BaMgInSn2 in I-4m2
functional: LDA
unit cell volume (10 atoms): 286.0 Å³

Hf4InB2P in P-6m2
functional: r2SCAN
conventional cell volume: 140.8 Å³
number of formula units Z: 1

AcNiO3 in Pm-3m
functional: r2SCAN
unit cell volume (5 atoms): 59.00 Å³
volume per atom: 11.80 Å³

Ga3AlO6 in R3
functional: PBE
unit cell volume (hexagonal axes): 295.4 Å³
number of formula units Z: 3
volume per atom: 9.847 Å³

LiMnFeO3 in C2221
functional: r2SCAN
unit cell volume (24 atoms): 275.8 Å³
volume per atom: 11.49 Å³

Pt5Ge in C2/m
functional: r2SCAN
volume of the unit cell (Z = 2): 184.2 Å³

PtPd3CuAl3 in P4mm
functional: SevenNet-0 (machine-learned potential)
remark: doubtful: it relaxed to a cell whose proportions differ from the given one's by over 8%
volume of the unit cell: 115.0 Å³
number of atoms in the cell: 8

V2BeC2 in R-3m
functional: r2SCAN
unit cell volume (hexagonal axes): 264.9 Å³
number of atoms in the cell: 30

BaZn3Ga2 in C2/m
functional: r2SCAN
volume of the conventional unit cell (Z = 4): 488.9 Å³
volume per atom: 20.37 Å³

NbV3W4 in P4/mmm
functional: r2SCAN
unit cell volume (8 atoms): 120.2 Å³

LuCdSn in F-43m
functional: PBEsol
unit cell volume (12 atoms): 307.8 Å³

KInCl2 in R-3m
functional: PBEsol
unit cell volume (hexagonal axes, 12 atoms): 462.4 Å³
volume per atom: 38.53 Å³